compound & space group & functional & remark & result \\
\hline
orthorhombic Li$_2$SiTeO$_6$ & C222$_1$ & r2SCAN+rVV10 & - & unit cell volume 398.0 Å³; number of formula units Z 4 \\
rhombohedral Al$_2$Zr$_5$C$_3$ & R-3m & hybrid DFT (HSE06) & - & conventional cell volume (hexagonal axes) 492.1 Å³; number of atoms in the cell 30 \\
RaMn2Bi2 & P-3m1 & DFT (r2SCAN) & - & cell volume (Z = 1) 168.0 Å³; volume per atom 33.60 Å³ \\
orthorhombic Ga$_2$Ta$_3$Zr & Fmm2 & hybrid DFT (HSE06) & - & conventional cell volume 420.1 Å³; number of formula units Z 4; volume per atom 17.50 Å³ \\
triclinic Rh$_6$Pt$_3$Se$_{16}$ & P-1 & r2SCAN+rVV10 & - & volume of the conventional unit cell 493.5 Å³; number of atoms in the cell 25 \\
monoclinic C$_2$SbO$_3$ & C2/m & rVV10 & doubtful: it relaxed to a cell whose proportions differ from the given one's by over 8% & unit cell volume 321.9 Å³; number of atoms in the cell 24; volume per atom 13.41 Å³ \\
pavonite (Bi$_3$AgS$_5$) & - & DFT (r2SCAN) & - & unit-cell volume 900.6 Å³; number of formula units Z 4; volume per atom 25.02 Å³ \\
orthorhombic Al$_9$Rh$_3$Gd$_2$ & Cmcm & PBE+U & - & unit cell volume 950.9 Å³; number of atoms in the cell 56 \\